Computed values

- orthorhombic NpSc2MnO8 [Cmmm, no. 65], 237Np Mössbauer spectrum: DFT (r2SCAN) isomer shift against NpAl2 (Np) -60 mm/s